{"formula": "AgF2H", "sg": "R-3m", "case": "(11-20)-oriented surface, 3.7 Å film", "xc": "r²SCAN", "surface ionization energy [eV]": 6.60}
{"formula": "NaLi3Ta4O12", "sg": "Im-3", "xc": "GGA-PBEsol", "formation energy [eV per atom]": -2.77}
{"formula": "C6H7N3O2", "sg": "P2_1/c", "xc": "r2SCAN+rVV10", "distance to the next valence band [eV]": 0.00}
{"formula": "Tl2Li2SeTe", "sg": "P4mm", "xc": "WC", "remark": "doubtful: it includes the strain energy of another functional's geometry", "formation energy [eV per atom]": -0.66}
{"formula": "AgNiAuF6", "sg": "P-31c", "xc": "r2SCAN+U", "remark": "without LO-TO splitting", "highest zone-center phonon [cm⁻¹]": 407}
{"formula": "KInO2", "sg": "R3m", "xc": "RS-DDH", "calculated smallest direct gap [eV]": 4.550}
{"formula": "Ti4TaIr5", "sg": "P4/mmm", "xc": "r²SCAN", "volume [Å³ per atom]": 15.1}
{"formula": "Ni7CoIn4", "sg": "P-6m2", "xc": "GGA-PBEsol", "density of states within about 0.4 eV of the Fermi level [states/eV per atom]": 0.958, "spin polarisation near the Fermi level [%]": -11.51, "largest spin moment on one atom [μB]": 0.590}
{"formula": "BeSiO3", "sg": "R-3c", "xc": "r²SCAN", "magnetic moment [μB per atom]": 0.00}
{"formula": "amorphous silicon-carbon (67 at.% Si and 33 at.% C, density 2.352 g/cm³)", "xc": "r2SCAN+rVV10", "remark": "a learned potential made the glass", "Cahill-Pohl minimum thermal conductivity at 300 K [W/(m K)]": 1.2, "Cahill-Pohl minimum thermal conductivity at high temperature [W/(m K)]": 1.6, "longitudinal speed of sound [km/s]": 8.04, "transverse speed of sound [km/s]": 5.12}
{"formula": "Cd2CoF6", "sg": "P4_2/mnm", "xc": "HSE", "calculated least direct gap [eV]": 3.40}
{"formula": "Cs2ReClF5", "sg": "I4mm", "xc": "r²SCAN", "largest spin moment within a sphere [μB]": 1.43}
{"formula": "ScNb3Fe8", "sg": "R3m", "xc": "r²SCAN", "magnetic moment [μB per atom]": 1.35}
{"formula": "Na5TaO5", "sg": "C2/c", "xc": "r²SCAN", "electron effective mass [electron masses]": 0.54}
{"formula": "fcc Ni(111) on top of hexagonal AlN(0001)A", "xc": "r2SCAN+rVV10", "remark": "this method failed a lab check: work of separation", "work of separation [J/m²]": 3.25}
{"formula": "cubic TiN(100)/rhombohedral KErS2(10-14) interface", "xc": "r2SCAN+rVV10 with HSE06 band edges", "remark": "this method failed a lab check: a barrier's change between two metals on one substrate; 4f levels left out", "electron barrier [eV]": 0.501, "hole barrier [eV]": 2.70}
{"formula": "ScHf4N4", "sg": "I4/m", "xc": "r²SCAN", "plasma frequency [eV]": 4.13, "rms Fermi velocity [×10⁵ m/s]": 5.13, "resistivity times mean free path [×10⁻¹⁶ Ω m²]": 16.1, "lowest plasma frequency [eV]": 3.79, "highest plasma frequency [eV]": 4.73, "resistivity times mean free path along best axis [×10⁻¹⁶ Ω m²]": 13.7}
{"formula": "LaNiRhSi2", "sg": "I-4m2", "xc": "r2SCAN+SOC", "spin magnetisation [T]": 0.13}
{"formula": "InSb2Se", "sg": "C2/m", "xc": "optB86b-vdW", "volume [Å³ per atom]": 29.1}
{"formula": "tetragonal spinel CdMn2O4", "xc": "r2SCAN+U shifted to the HSE06 gap", "refractive index at 589 nm (across c)": 2.29, "refractive index at 589 nm (along c)": 2.06}
{"formula": "Y2CuAl2", "sg": "C2/m", "xc": "r²SCAN", "states at the Fermi level [per eV per atom]": 0.55}
{"formula": "spinel CdCr2S4", "sg": "Fd-3m", "xc": "r²SCAN", "energy above hull [meV/atom]": 0.0, "cohesive energy [eV/atom]": 3.85, "density [g/cm³]": 4.21, "experiment": "density 4.26 g/cm³ (spinel, X-ray)"}
{"formula": "PaRu3H", "sg": "Pm-3m", "xc": "r²SCAN", "states at the Fermi level [per eV per atom]": 0.66}
{"formula": "Fe5Co6Ir", "sg": "Cmmm", "xc": "r²SCAN", "site moments (Ir) [μB]": 0.82}
{"formula": "La4PdO7", "sg": "C2/m", "xc": "r2SCAN shifted to the HSE06 gap", "refractive index at 589 nm (at 62° from c)": 2.09, "refractive index at 589 nm (along b)": 2.27, "refractive index at 589 nm (at 19° from a)": 2.32}
{"formula": "C5H8CuO5", "sg": "P21/c", "xc": "r2SCAN+rVV10", "elastic constant (C11) [GPa]": 25.9, "elastic constant (C12) [GPa]": 10.7, "elastic constant (C13) [GPa]": 14.1, "elastic constant (C22) [GPa]": 75.6, "elastic constant (C23) [GPa]": 25.5, "elastic constant (C33) [GPa]": 48.9}
{"formula": "Li8La7Ge10", "sg": "Cmmm", "xc": "r²SCAN", "remark": "metallic, and in good metals electrons carry most of the heat", "bulk over shear modulus": 1.35, "longitudinal sound speed [km/s]": 4.71, "transverse sound speed [km/s]": 2.87, "mean sound speed [km/s]": 3.17, "Debye temperature [K]": 339, "minimum lattice thermal conductivity [W/(m K)]": 0.75}
{"formula": "TmCrTeO6", "sg": "P-31c", "case": "at 600 K", "xc": "r2SCAN+U", "lattice thermal conductivity (a) [W/(m K)]": 6.5, "lattice thermal conductivity (b) [W/(m K)]": 6.5, "lattice thermal conductivity (c) [W/(m K)]": 5.5}
{"formula": "orthorhombic EuNiO3 perovskite", "xc": "r2SCAN+U", "states at the Fermi level per eV per atom of its element (Eu 5d)": 0.012, "states at the Fermi level per eV per atom of its element (Eu 4f)": 0.36, "states at the Fermi level per eV per atom of its element (Ni 3d)": 0.14, "states at the Fermi level per eV per atom of its element (O 2p)": 0.12}
{"formula": "C13H21BrN2O", "sg": "P-1", "xc": "r2SCAN+rVV10", "distance to the next valence band [eV]": 0.00}
{"formula": "Rb2HgTeSe", "sg": "P2_1/m", "xc": "r2SCAN+rVV10", "mean Bader charge (Rb) [e]": 0.79, "mean Bader charge (Hg) [e]": 0.10, "mean Bader charge (Te) [e]": -0.71, "mean Bader charge (Se) [e]": -0.98}
{"formula": "Ba2NiZn", "sg": "R3m", "xc": "PBEsol+DMFT at 600 K with a fixed double counting, paramagnetic", "paramagnet's gap by DMFT [eV]": 0.0, "mass enhancement by DMFT": 1.10, "electronic heat capacity coefficient γ by DMFT, per formula unit [mJ/(mol K²)]": 5.2, "largest instantaneous local moment along one axis by DMFT [μB]": 0.86, "paramagnet's largest lasting local moment along one axis by DMFT [μB]": 0.00}